Calculated properties

Q: What does r2SCAN+rVV10 give for orthorhombic potassium tantalum telluride KTaTe3 in #36?
A: The unit-cell volume is 661.4 Å³ and the number of atoms in the cell is 20.

Task: estimate the DFT-LDA result for tetragonal Ag-Au-Zn compound Ag2Au3Zn in #123.
Answer: unit cell volume (Z = 1) 95.42 Å³ and volume per atom 15.90 Å³

Q: What does r2SCAN meta-GGA give for trigonal zirconium nitride Zr2N in #164?
A: The unit cell volume (3 atoms) is 49.08 Å³.

Task: estimate the HSE06 hybrid DFT result for cubic cesium mercury palladium fluoride Cs2HgPdF6 in #225.
Answer: conventional cell volume 732.0 Å³ and number of formula units Z 4

Q: What does DFT (PBEsol) give for cubic NNb?
A: The conventional cell volume is 84.01 Å³ and the number of atoms in the cell is 8.

Task: estimate the r2SCAN+D3(BJ)-ATM+SOC result for IrInS4 in P2/m.
Answer: unit cell volume (6 atoms) 115.3 Å³

Task: estimate the rev-vdW-DF2 result for α-NbO2.
Answer: volume of the conventional unit cell (Z = 32) 1138 Å³ and volume per atom 11.85 Å³

Q: What does DFT (PBEsol) give for rhombohedral Bi4Ir4S3Se in #146?
A: The volume of the conventional unit cell (hexagonal axes) is 706.6 Å³, the number of atoms in the cell is 36 and the volume per atom is 19.63 Å³.

Q: What does r2SCAN meta-GGA give for monoclinic barium cobalt nitride Ba2CoN2 in #12?
A: The cell volume (Z = 4) is 406.3 Å³ and the volume per atom is 20.32 Å³.

Q: What does SevenNet-l3i5 (machine-learned potential) give for HfWO5 in I4mm?
A: The volume of the unit cell (14 atoms) is 277.8 Å³.

Q: What does BLYP give for WMoN2 in P-6m2?
A: The volume of the unit cell (4 atoms) is 42.85 Å³ and the volume per atom is 10.71 Å³.

Q: What does r2SCAN meta-GGA give for Heusler AlHfPd2 in #225?
A: The conventional cell volume is 260.5 Å³, the number of atoms in the cell is 16 and the volume per atom is 16.28 Å³.